Simulation summary

W3Si2 [P4/mbm, tetragonal] by DFT-HSE06 => unit-cell volume 141.9 Å³, number of atoms in the cell 10